Computed values

With r²SCAN, we obtain for Si3P4 (space group I-42m) (nonmagnetic calculation) a B_0 of 71 GPa. Calculations on Ni3LiH4 (space group Pm-3m) with PBEsol yield a B_0 of 173 GPa. Calculations on IrO3 (space group R-3c) with r²SCAN yield a B_0 of 131 GPa. With PET-OMAD-S (machine-learned potential), we obtain for PtAu (space group P4/mmm) a B_0 of 218 GPa.